We ran DFT (r2SCAN) on monoclinic HgCsAsO4 (P2_1/m) and found that its convex hull distance ΔE_hull is 15 meV/atom, its cohesive energy of the solid is 3.51 eV atom⁻¹, its ρ is 5.85 g/cm^3 and its spin-orbit-corrected formation energy per atom is -1.306 eV atom⁻¹.